First-principles data

Within r2SCAN+D3(BJ), 4Hb-TaS2 (P63/mmc) (+1% biaxial strain in the (0001) plane, other dimensions held) is found to have a mean distance to the nearest neighbour of 2.472 Å, a shortest distance from S to its first shell of neighbours of 2.466 Å and a longest distance from S to its first shell of neighbours of 2.478 Å. Within r²SCAN, ScNbO4 (C2/c) is found to have an electron Frohlich coupling of 3.37, an electron polaron binding of 264 meV, an electron polaron mass of 4.9 m_e and a mean longitudinal polar phonon of 74 meV. Within r2SCAN+rVV10, the (110) facet of Tb16B4Br23 (C2/m, No. 12) (terminated by 3 Br (out of 9 Br) over 5 Tb and, on the other side, terminated by 6 Br (out of 9 Br) over 5 Tb) is found to have a mean surface energy of 0.45 J/m² and a mean tensile surface stress averaged over directions of 0.1 N/m. Within r²SCAN, NbCuGeSi (P4/nmm, No. 129) is found to have a mean Bader charge (Nb) of 1.03 e, a mean Bader charge (Cu) of -0.22 e, a mean Bader charge (Ge) of -0.37 e and a mean Bader charge (Si) of -0.43 e. HfZrRh2Sb2 (R3m, No. 160) was studied in r²SCAN, where its field gradient Vzz (Hf) equals 0.33 ×10²¹ V/m², its field gradient's asymmetry (Hf) equals 0.00, its quadrupole coupling size (Hf) equals 27.1 MHz, its highest NQR line (Hf) equals 5.80 MHz, its field gradient Vzz (Zr) equals -0.166 ×10²¹ V/m² and its field gradient's asymmetry (Zr) equals 0.00. Within r2SCAN+rVV10, InTe5 (Cm, No. 8) is found to have a unscreened plasma energy of free electrons of 4.92 eV, a least unscreened plasma energy over polarisations of 3.96 eV, a lowest plasmon of 16.67 eV, a plasmonic quality −ε1/ε2 at 633 nm of 0.76, a sunlight absorbed by an opaque piece of 25 % and a daylight through a 10 nm film of 16 %. Within r²SCAN, KMnIrO6 (P312, No. 149) is found to have a nearest neighbours (Mn–O) of 1.87 Å, a nearest neighbours (Ir–O) of 1.89 Å and a nearest neighbours (K–O) of 2.74 Å. CsNa4Br5 (C2/m, No. 12) was studied in r2SCAN+rVV10, where its mean electron mass equals 0.37 electron masses. Within r²SCAN, Rh2PtSb (Immm) is found to have a volume of 15.7 Å³ per atom. Pb(N3)Cl (P21/m, No. 11) was studied in r²SCAN, where its rms displacement at 298 K (Cl, a) equals 0.135 Å, its rms displacement at 298 K (Cl, b) equals 0.127 Å and its rms displacement at 298 K (Cl, c) equals 0.128 Å. AgMn3O8 (C2/m, No. 12) (at 300 K) was studied in r2SCAN+U, where its median speed (heat carriers along the best direction) equals 2.1 km/s and its median lifetime (heat carriers along the best direction) equals 4.3 ps. AgPt2Se4 (P2/m, No. 10) was studied in r²SCAN, where its gap slope with pressure equals 13.1 meV/GPa, its calculated gap slope with log volume equals -1.00 eV, its calculated least direct gap slope with log volume equals -2.00 eV and its hydrostatic bulk modulus equals 75.9 GPa. Within r²SCAN, Sc2MgAu3 (P-3m1, No. 164) is found to have a states at the Fermi level of 0.53 per eV per atom. Within r²SCAN, spinel ZnIn2O4 (Fd-3m, No. 227) is found to have an electron Frohlich coupling of 0.954, an electron polaron binding of 64 meV, an electron polaron mass of 0.26 m_e and a mean longitudinal polar phonon of 67 meV. Within r²SCAN, CuAu6In (P4/mmm, No. 123) is found to have a bulk modulus of 139 GPa. Y3Mg9Ag2 (Immm, No. 71) was studied in r²SCAN, where its electrons outside the atoms per formula unit equals 0.73. Within r²SCAN, CaFe2Ga (Pmma, No. 51) is found to have a quadrupole coupling size (Ga) of 21.1 MHz and a highest NQR line (Ga) of 10.6 MHz. Within r²SCAN, Rh2NbIn (P4/mmm, No. 123) is found to have a plasma frequency of 5.61 eV, a rms Fermi velocity of 5.79 ×10⁵ m/s, a resistivity times mean free path of 9.65 ×10⁻¹⁶ Ω m², a lowest plasma frequency of 5.33 eV, a highest plasma frequency of 6.15 eV and a resistivity times mean free path along best axis of 9.50 ×10⁻¹⁶ Ω m². A vacant Y site (Va_Y) in X1 phase Y2SiO5 (site 4e at 0.03 0.13 0.23) was studied in r2SCAN with HSE06 band edges, where its zero phonon line (electron capture at charge -2) equals 4.35 eV, its relaxation energy (electron capture at charge -2) equals 1.49 eV, its mean phonon energy (electron capture at charge -2) equals 46 meV, its lower bound on the Huang Rhys factor (electron capture at charge -2) equals 32.5, its classical barrier to nonradiative capture (electron capture at charge -2) equals 1.38 eV and its emission peak if radiative (electron capture at charge -2) equals 2.87 eV. Within PBEsol+D3(BJ), K3H2F (P-3m1, No. 164) (remark: doubtful: it includes the strain energy of another functional's geometry) is found to have an energy of formation of -1.12 eV per atom. SrLaPt2Ge4 (Amm2, No. 38) was studied in r²SCAN, where its mean Bader charge (Sr) equals 1.41 e, its mean Bader charge (La) equals 1.59 e, its mean Bader charge (Pt) equals -1.25 e and its mean Bader charge (Ge) equals -0.13 e. Within r²SCAN, Y2PtZn16 (R3m) is found to have a colour CIELAB (L*) of 79, a colour CIELAB (a*) of 2, a colour CIELAB (b*) of -3 and a colour CIELAB (C*) of 3. Li3ScIn2O6 (C2/m, No. 12) was studied in r²SCAN, where its electron density of states mass equals 0.46 m_e, its effective density of conduction states at 300 K equals 7.7e+18 per cm³, its distance to the next conduction band equals 2.03 eV, its hole mass equals 1.8 m_e, its hole density of states mass equals 4.2 m_e and its effective density of valence states at 300 K equals 2.2e+20 per cm³. Within r2SCAN+U, Y3MoO6 (R-3, No. 148) (at 300 K) is found to have a lattice thermal conductivity of 16 W/(m K), an isotopically pure lattice thermal conductivity of 16 W/(m K), a lattice thermal conductivity in 100 nm grains of 7.6 W/(m K), a lattice thermal diffusivity of 6.7 mm²/s, an isochoric heat capacity of 2.33 MJ/(m³ K) and a heat capacity weighted anharmonic linewidth percent of frequency of 1.1.